First-principles data

Task: estimate the MACE-MPA-0+D3(BJ) (machine-learned potential) result for ZrSnS4 (#11).
Answer: volume of the conventional unit cell 268.6 Å³ and number of formula units Z 2

Q: What does GGA-PBEsol give for GaAlNSb (#156)?
A: The unit cell volume is 71.72 Å³, the number of formula units Z is 1 and the volume per atom is 17.93 Å³.

Task: estimate the AM05 result for Rh3GaC (#221).
Answer: unit-cell volume 63.33 Å³ and number of atoms in the cell 5

Q: What does r²SCAN+D4 give for Zr3TaSe8 (#164)?
A: The unit cell volume is 299.6 Å³ and the number of formula units Z is 1.

Task: estimate the r²SCAN result for V3TcB4 (#25).
Answer: conventional cell volume 73.20 Å³, number of formula units Z 1 and volume per atom 9.150 Å³

Q: What does r²SCAN+rVV10 give for MgTi4N5 (#12)?
A: The cell volume (Z = 2) is 189.4 Å³ and the volume per atom is 9.470 Å³.

Q: What does GGA-PBE give for Pb2ZrTiO6 (#123)?
A: The unit-cell volume is 136.4 Å³ and the number of atoms in the cell is 10.

Task: estimate the r²SCAN result for A15 Nb3Ir.
Answer: volume of the conventional unit cell (Z = 2) 136.5 Å³

Q: What does OFR2 give for PdSiGe (#31)?
A: The unit cell volume (6 atoms) is 98.94 Å³.

Task: estimate the r²SCAN result for TiTaRu2 (#123).
Answer: volume of the conventional unit cell (4 atoms) 60.32 Å³

Task: estimate the SevenNet-l3i5 (machine-learned potential) result for MgCdS2 (R-3m).
Answer: volume of the unit cell (hexagonal axes) 233.8 Å³, number of formula units Z 3 and volume per atom 19.49 Å³

Task: estimate the CHGNet 0.3.0 (machine-learned potential) result for wurtzite GaSb (#186).
Answer: cell volume V 119.2 Å³, number of formula units Z 2 and volume per atom 29.80 Å³

Task: estimate the PET-OMat-S (machine-learned potential) result for Co4SiGe (#123).
Answer: conventional cell volume 76.91 Å³ and number of formula units Z 1

Q: What does HSE give for Mg3Cd3Zn2O8 (#99)?
A: The conventional cell volume is 176.4 Å³ and the number of formula units Z is 1.

Q: What does r²SCAN+SOC give for Zr2PtSiGe (#87)?
A: The unit cell volume (Z = 8) is 690.8 Å³.

Task: estimate the GGA-PBEsol result for Ir3Fe (P63/mmc) (remark: not the ground state).
Answer: volume of the conventional unit cell 107.1 Å³ and number of formula units Z 2

Task: estimate the r²SCAN result for TiGa (I41/amd).
Answer: unit cell volume 126.4 Å³ and number of formula units Z 4

Q: What does r²SCAN+D4 give for HfNI (Pmmn)?
A: The volume of the conventional unit cell (6 atoms) is 144.8 Å³ and the volume per atom is 24.14 Å³.

Task: estimate the r²SCAN+SOC result for Ta2NbWRu2 (#65).
Answer: unit cell volume 192.8 Å³ and number of atoms in the cell 12

Task: estimate the GGA-PBEsol result for ZnAs2 (#33).
Answer: volume of the conventional unit cell (12 atoms) 277.2 Å³

Task: estimate the HSE result for CuSn (#11).
Answer: unit-cell volume 74.30 Å³ and number of formula units Z 2

Task: estimate the r²SCAN result for Ba2BeTe3 (Pnma).
Answer: cell volume (24 atoms) 841.2 Å³ and volume per atom 35.05 Å³

Q: What does PET-MAD-S 1.6 (machine-learned potential) give for Ba4Sb2S (#139)?
A: The unit-cell volume (14 atoms) is 612.2 Å³.

Q: What does r²SCAN give for La2Cu4AgGa3 (#115)?
A: The volume of the unit cell is 186.8 Å³, the number of atoms in the cell is 10 and the volume per atom is 18.68 Å³.